formula & symmetry & system & method & result \\
\hline
PtMgBa$_{3}$O$_{6}$ & R$\bar{3}$c & - & r2SCAN meta-GGA & isochoric heat capacity C$_{V}$ at T = 50 K 51 J/(mol K); isochoric heat capacity C$_{V}$ at T = 100 K 114 J/(mol K); isochoric heat capacity C$_{V}$ at T = 200 K 194 J/(mol K); isochoric heat capacity C$_{V}$ at T = 298 K 229 J/(mol K); isochoric heat capacity C$_{V}$ at T = 600 K 261 J/(mol K); isochoric heat capacity C$_{V}$ at T = 1000 K 270 J/(mol K) \\
TaMg$_{2}$LaN$_{4}$ & Pmn2$_{1}$ & - & r2SCAN meta-GGA & vibrational entropy S$_{vib}$ at T = 50 K 12.8 J/(mol K); vibrational entropy S$_{vib}$ at T = 100 K 40.8 J/(mol K); vibrational entropy S$_{vib}$ at T = 200 K 102.4 J/(mol K); vibrational entropy S$_{vib}$ at T = 298 K 156.8 J/(mol K); vibrational entropy S$_{vib}$ at T = 600 K 275.2 J/(mol K); vibrational entropy S$_{vib}$ at T = 1000 K 372.0 J/(mol K) \\
AlWMo$_{2}$ & P4/mmm & - & PBEsol+DMFT & Sommerfeld coefficient γ 10.196 mJ/(mol K²) \\
MnRu2Li & R-3m & at 6 GPa & PBEsol+DMFT & Sommerfeld coefficient γ 20.104 mJ/(mol K²) \\
In$_{4}$HgAs$_{4}$Se & R3m & - & r2SCAN+rVV10 & isochoric heat capacity C$_{V}$ at T = 50 K 102 J/(mol K); isochoric heat capacity C$_{V}$ at T = 100 K 176 J/(mol K); isochoric heat capacity C$_{V}$ at T = 200 K 226 J/(mol K); isochoric heat capacity C$_{V}$ at T = 298 K 238 J/(mol K); isochoric heat capacity C$_{V}$ at T = 600 K 247 J/(mol K); isochoric heat capacity C$_{V}$ at T = 1000 K 248 J/(mol K) \\
GaMg$_{4}$Ge$_{3}$ & Pmm2 & - & r2SCAN meta-GGA & convex hull distance ΔE$_{hull}$ 122 meV per atom; E$_{coh}$ per atom 2.81 eV per atom; electronic density of states at the Fermi level N(E$_{F}$) 0.29 per eV per atom; γ$_{band}$ 5.44 mJ/(mol K²); crystal density 4.05 g/cc \\
Zn$_{2}$CoY$_{3}$ & P4/mmm & - & PBEsol+DMFT & Sommerfeld coefficient γ 23.454 mJ/(mol K²) \\
Gd$_{3}$LiS$_{4}$ & Pm$\bar{3}$m & - & r2SCAN meta-GGA & convex hull distance ΔE$_{hull}$ 0.0 meV per atom; E$_{coh}$ per atom 5.38 eV per atom; electronic density of states at the Fermi level N(E$_{F}$) 0.28 per eV per atom; γ$_{band}$ 5.20 mJ/(mol K²); crystal density 5.89 g/cc \\